{"formula": "Hg3CdAs8", "sg": "C222, orthorhombic", "xc": "DFT-r2SCAN", "volume of the unit cell [Å³]": 622.5, "number of formula units Z": 2}
{"formula": "MgNa2I4", "sg": "I4/mmm, tetragonal", "xc": "LAK", "volume of the unit cell (14 atoms) [Å³]": 548.9}
{"formula": "ZnAgCuSiS4", "sg": "I-4, tetragonal", "xc": "r2SCAN0", "volume of the unit cell [Å³]": 310.0, "number of atoms in the cell": 16, "volume per atom [Å³]": 19.37}
{"formula": "wurtzite cadmium monoxide", "xc": "DFT-PBEsol", "volume of the unit cell [Å³]": 64.34, "number of formula units Z": 2}
{"formula": "ZnLa6GeC2", "sg": "P4/mmm, tetragonal", "xc": "DFT-PBEsol", "volume of the unit cell (Z = 1) [Å³]": 263.9}
{"formula": "Cu3Ni", "sg": "Pm-3m, cubic", "xc": "MACE-MPA-0 (machine-learned potential)", "volume of the unit cell (Z = 1) [Å³]": 46.87}
{"formula": "LaRu2B2", "sg": "Fddd", "xc": "DFT-r2SCAN", "volume of the unit cell [Å³]": 604.8, "number of formula units Z": 8, "volume per atom [Å³]": 15.12}
{"formula": "ZrCu2P2", "sg": "P-3m1, trigonal", "xc": "DFT-HSE06", "volume of the unit cell [Å³]": 77.63, "number of formula units Z": 1}
{"formula": "ZnCr3B", "sg": "Cmcm, orthorhombic", "xc": "DFT-r2SCAN", "volume of the unit cell [Å³]": 228.2, "number of atoms in the cell": 20}
{"formula": "MgTiIrIn", "sg": "F-43m", "xc": "PET-OMAD-S (machine-learned potential)", "volume of the unit cell (16 atoms) [Å³]": 261.9}
{"formula": "Ca4Ga2Al", "sg": "R-3m", "xc": "DFT-PBEsol", "volume of the unit cell (hexagonal axes, Z = 3) [Å³]": 564.2}
{"formula": "ScY3La4Te8", "sg": "R-3m, rhombohedral", "xc": "r2SCAN+rVV10", "volume of the unit cell (hexagonal axes) [Å³]": 1477, "number of formula units Z": 3}
{"formula": "Sc3BN4", "sg": "Pm, monoclinic", "xc": "MACE-MPA-0 (machine-learned potential)", "remark": "doubtful: it relaxed to a cell whose proportions differ from the given one's by over 8%", "volume of the unit cell (16 atoms) [Å³]": 214.5, "volume per atom [Å³]": 13.41}
{"formula": "ordered MgSe0.6S0.4", "sg": "I4/mmm, tetragonal", "xc": "r2SCAN+rVV10", "volume of the unit cell (20 atoms) [Å³]": 466.8, "volume per atom [Å³]": 23.34}
{"formula": "Ni3RhGa4", "sg": "P4/mmm", "xc": "DFT-PBEsol", "volume of the unit cell [Å³]": 98.08, "number of atoms in the cell": 8, "volume per atom [Å³]": 12.26}
{"formula": "ScLu2YbO6", "sg": "R3, rhombohedral", "xc": "DFT-r2SCAN", "volume of the unit cell (hexagonal axes, Z = 3) [Å³]": 393.3}
{"formula": "V2YGe2", "sg": "I4/mmm, tetragonal", "xc": "HSE12s", "volume of the unit cell (Z = 2) [Å³]": 170.1, "volume per atom [Å³]": 17.01}
{"formula": "TaCu2RbSe4", "sg": "I-4m2, tetragonal", "xc": "r2SCAN+rVV10", "volume of the unit cell [Å³]": 1845, "number of atoms in the cell": 64}
{"formula": "PtSnS4", "sg": "P3m1, trigonal", "xc": "PBE+D3(BJ)", "volume of the unit cell (6 atoms) [Å³]": 123.3}
{"formula": "Mg2Ni3Pt3", "sg": "Pmmm, orthorhombic", "xc": "DFT-r2SCAN", "volume of the unit cell (8 atoms) [Å³]": 108.9}
{"formula": "Zn3Ca2S4Se", "sg": "I-4m2, tetragonal", "xc": "DFT-HSE06", "volume of the unit cell (Z = 2) [Å³]": 490.2}
{"formula": "SnPdNi2", "sg": "F-43m, cubic", "xc": "revPBE", "volume of the unit cell (Z = 4) [Å³]": 234.1}
{"formula": "CoPtSi4", "sg": "P4/mmm", "xc": "HISS", "volume of the unit cell (6 atoms) [Å³]": 82.11}
{"formula": "ReWNa2O6", "sg": "P21/c, monoclinic", "xc": "r2SCAN+rVV10", "volume of the unit cell [Å³]": 224.0, "number of atoms in the cell": 20}
{"formula": "Zr3PdZn2", "sg": "P4/mmm", "xc": "DFT-PBEsol", "volume of the unit cell (Z = 1) [Å³]": 107.4, "volume per atom [Å³]": 17.90}
{"formula": "Ti2CaPbO6", "sg": "I-42m, tetragonal", "xc": "DFT-PBE", "volume of the unit cell [Å³]": 240.2, "number of formula units Z": 2, "volume per atom [Å³]": 12.01}
{"formula": "NiRh3", "sg": "Fmmm, orthorhombic", "xc": "DFT-PBEsol", "remark": "doubtful: it relaxed to a cell whose proportions differ from the given one's by over 8%", "volume of the unit cell (Z = 4) [Å³]": 205.0, "volume per atom [Å³]": 12.82}
{"formula": "Al5Cu2Ta", "sg": "I4/mmm, tetragonal", "xc": "HISS", "volume of the unit cell [Å³]": 231.6, "number of atoms in the cell": 16}
{"formula": "C5Ge4Si3", "sg": "P3m1, trigonal", "xc": "DFT-r2SCAN", "volume of the unit cell [Å³]": 152.3, "number of atoms in the cell": 12}
{"formula": "Al3P2As", "sg": "P3m1, trigonal", "xc": "PET-OMAD-S (machine-learned potential)", "volume of the unit cell [Å³]": 255.0, "number of atoms in the cell": 12}
{"formula": "Ta2LiAgS6", "sg": "Cmmm, orthorhombic", "xc": "DFT-r2SCAN", "volume of the unit cell [Å³]": 401.9, "number of atoms in the cell": 20}
{"formula": "MgCoGe", "sg": "P4/nmm", "xc": "MACE-MPA-0 (machine-learned potential)", "volume of the unit cell (6 atoms) [Å³]": 94.15}